Computed values

1. α-Al2O3 (R-3c), Ge on Al's site next to Hf on Al's site: HSE06 binding energy (positive means attraction) for Fermi energy at the valence band edge -0.38 eV, binding energy (positive means attraction) for Fermi energy at mid-gap -0.38 eV, binding energy (positive means attraction) for neutral pair from neutral constituents 2.92 eV
2. K8Pb3SnCl16 (C2/m, #12): r2SCAN+rVV10 G-modulus 9 GPa, tensile modulus 24 GPa
3. CoNiB2 (Amm2, #38), external pressure of 8 GPa: r2SCAN+rVV10 V/N 7.5 Å3/atom
4. RhSbO4 (I41md, #109): r2SCAN rate of change of the band gap with pressure 21.2 meV/GPa, computed ∂E_g/∂(ln V) -4.74 eV, computed V(∂E_g^dir/∂V) -4.86 eV, inverse volume compressibility 224 GPa
5. BaPtAs (P213): r2SCAN+rVV10 bulk elastic modulus 81 GPa
6. cubic antiperovskite Rb3OBr, conduction electrons: HSE06 with spin–orbit coupling thermopower at 600 K for a doping level of 1e+18 cm⁻³ -458 uV/K, thermopower at 600 K for a doping level of 1e+19 cm⁻³ -264 uV/K, thermopower at 600 K for a doping level of 1e+20 cm⁻³ -101 uV/K
7. SrBiO3 (R-3c, #167): r2SCAN number of 6s electrons per bismuth atom in filled states 1.4, occupied Bi 6s band center relative to the Fermi level -9.13 eV, number of 6p electrons per bismuth atom in filled states 1.2, occupied Bi 6p band center relative to the Fermi level -5.20 eV, number of 2p electrons per oxygen atom in filled states 5.1, occupied O 2p band center relative to the Fermi level -3.37 eV
8. CeAg3F8 (R-3m, #166): HSE06 computed energy gap for one spin direction 2.80 eV
9. Ir2PdSi2 (P4/mbm): r2SCAN V/N 13.7 Å3/atom
10. NbRu4Sn3 (I4/mmm, #139): r2SCAN computed energy gap 0.00 eV
11. Tl2SnSeS (P21/m, #11): r2SCAN+rVV10 number of 6s electrons per thallium atom in filled states 1.8, band center ε_6s − E_VBM of occupied Tl states -5.38 eV, number of 6p electrons per thallium atom in filled states 1.1, number of 5s electrons per tin atom in filled states 1.5, band center ε_5s − E_VBM of occupied Sn states -6.89 eV, number of 5p electrons per tin atom in filled states 2.0
12. CaIn15Sn4 (P4/mmm): r2SCAN (remark: metallic, and in good metals electrons carry most of the heat) Pugh's ductility index (B/G) 10.7, P-wave velocity V_P 2.55 km s⁻¹, transverse speed of sound 0.73 km s⁻¹, average sound velocity 0.84 km s⁻¹, θ_D 83 K, minimum lattice thermal conductivity κ_min 0.25 W/m·K
13. PbSbF7 (P-1, #2): r2SCAN+rVV10 second-order elastic constant C44 21.4 GPa, second-order elastic constant C55 18.9 GPa, second-order elastic constant C66 16.6 GPa, second-order elastic constant C14 0.8 GPa, second-order elastic constant C15 2.6 GPa, second-order elastic constant C16 -3.9 GPa
14. Ca2Pt7GaP3 (I-4m2, #119): r2SCAN unscreened Drude ħω_p 2.39 eV, minimum principal-axis bare plasma energy ħω_p,min 0.85 eV, lowest plasmon energy 15.91 eV, −Re(ε)/Im(ε) at a wavelength of 633 nm 0.07, solar absorptance α_s (opaque) 45 %, T_vis of a 10 nm film 24 %
15. K3DyAs2S8 (C2/c): r2SCAN+rVV10 electron density-of-states effective mass 1.0 mₑ, effective conduction band density of states (300 K) 2.6e+19 cm^-3, energy separation between the two lowest conduction bands 0.29 eV, hole effective mass m_h* 1.3 mₑ, valence-band density-of-states effective mass 1.5 mₑ, N_v at 300 K 4.7e+19 cm^-3
16. CaTlSbI4Br2 (C2, #5): PBEsol lowest zone-center optical phonon frequency (negative if imaginary) 15.79 cm^-1, direction-averaged optical dielectric constant 5.213, mean long-wavelength refractive index 2.283